Calculations on Al1 N1 O8 Si1 Y4 (space group P2₁/c, monoclinic) with r2SCAN yield an EFG tensor eigenvalue V_zz for Al of 2.05 ×10²¹ V/m², a quadrupole asymmetry parameter for aluminum of 0.57, an abs(C_Q) for Al of 7.25 MHz, a highest nuclear quadrupole resonance frequency of aluminum of 2.06 MHz, an EFG tensor eigenvalue V_zz for Si of 2.51 ×10²¹ V/m² and a quadrupole asymmetry parameter for silicon of 0.98.
With r2SCAN+rVV10, we obtain for Ba2 P2 Se6 (space group R3̄, rhombohedral) an EFG tensor eigenvalue V_zz for Ba of 7.22 ×10²¹ V/m², a quadrupole asymmetry parameter for barium of 0.00, an abs(C_Q) for Ba of 41.2 MHz, a highest nuclear quadrupole resonance frequency of barium of 20.6 MHz, an EFG tensor eigenvalue V_zz for P of -0.73 ×10²¹ V/m² and a quadrupole asymmetry parameter for phosphorus of 0.00.